Simulation summary

[r²SCAN with spin–orbit coupling] WCrMnGa (F-43m): orbital moments (spins along a, W) = -0.045 μB, orbital moments (spins along a, Cr) = -0.004 μB, orbital moments (spins along a, Mn) = 0.039 μB, orbital moments (spins along a, Ga) = 0.004 μB
[DFT-r2SCAN] FeMn (Imma): unscreened plasma energy of free electrons = 3.65 eV, least unscreened plasma energy over polarisations = 2.06 eV, lowest plasmon = 15.63 eV, plasmonic quality −ε1/ε2 at 633 nm = 0.17, sunlight absorbed by an opaque piece = 41 %, daylight through a 10 nm film = 21 %
[r²SCAN+rVV10] Ba3Pd2Sb4 (C2/m): permittivity at 633 nm (ε1) = 2.5, permittivity at 633 nm (ε2) = 11
[r²SCAN+rVV10] MoP(0001)/MgAl2O4(111): shortest distance across = 2.30 Å, interface dipole = 3.21 eV